Simulation summary

[HISS] ScPdAg (space group I4mm, #107): cell volume V = 107.3 Å³, number of formula units Z = 2